Simulation summary

formula & space group & method & remark & net magnetic moment [μB/atom] & expt. \\
\hline
Fe3Rh & I4/mmm & revTPSS & the magnetic order is undecided & 0.70 & Fe0.75Rh0.25 (alloy): saturation moment per atom = 2.39 μB (0 K) \\